crystal, symmetry, method, result
Yb5Pb3, P63/mcm, r2SCAN, mean net atomic charge of Yb from Bader analysis 1.27 e; mean net atomic charge of Pb from Bader analysis -2.11 e
Ag2In2Se3Te, C2, AK13, directionally averaged hole effective mass (harmonic mean) 0.385 m₀
MgRuGa2, Cmcm, r2SCAN, reflectance at 450 nm 43 %; reflectance at 550 nm 51 %; reflectance at 633 nm 58 %; reflectance at 650 nm 58 %
Cu₄Si, No. 121, PET-OMat-S (machine-learned potential), C11 105.4 GPa; C12 117.0 GPa; C13 104.0 GPa; C33 152.5 GPa; C44 24.88 GPa